Sn2ZnCoO6 [No. 146] was studied in DFT-r2SCAN, where its lowest optical phonon at the zone centre (negative if imaginary) equals 125.2 cm⁻¹.

Sc2HfCu [P4/mmm] (+1% uniaxial strain along [001], other dimensions held) was studied in BEEF-vdW, where its lowest optical phonon at the zone centre (negative if imaginary) equals 102.2 cm⁻¹.

Ga2OsTi [No. 216] was studied in BEEF-vdW, where its lowest optical phonon at the zone centre (negative if imaginary) equals 99.68 cm⁻¹.

Within DFT-HSE06, TlTa3 [No. 123] (external pressure of 1.5 GPa) is found to have a lowest optical phonon at the zone centre (negative if imaginary) of 111.6 cm⁻¹.

Within MACE-MPA-0 (machine-learned potential), beta-Ti3Au [Pm-3n] is found to have a lowest optical phonon at the zone centre (negative if imaginary) of 98.30 cm⁻¹.

CrRbSe2 [No. 119] was studied in DFT-HSE06, where its lowest optical phonon at the zone centre (negative if imaginary) equals 65.34 cm⁻¹.

Within rVV10, Ga2In2S3Te [No. 156] is found to have a lowest optical phonon at the zone centre (negative if imaginary) of 19.39 cm⁻¹.

cubic ReO3 (external pressure of 12 GPa) was studied in DFT-PBEsol, where its lowest optical phonon at the zone centre (negative if imaginary) equals 368.5 cm⁻¹.

MgYCo4 [F-43m] was studied in HSEsol (remark: doubtful: the run may have ended in a false, metastable or unconverged electronic or spin state), where its lowest optical phonon at the zone centre (negative if imaginary) equals -371.4 cm⁻¹.

Al4MgAgLa [No. 123] (lattice fixed to that of LaAgMgIn4) was studied in DFT-PBEsol, where its lowest optical phonon at the zone centre (negative if imaginary) equals 62.82 cm⁻¹.

Within PET-OMat-S (machine-learned potential), CuSnBi [F-43m] is found to have a lowest optical phonon at the zone centre (negative if imaginary) of 68.77 cm⁻¹.

Within DFT-HSE06, SnCuNi2 [No. 139] (ε_biax = +2% in the (001) plane) (remark: doubtful: it relaxed to a cell whose proportions differ from the given one's by over 8%) is found to have a lowest optical phonon at the zone centre (negative if imaginary) of 157.2 cm⁻¹.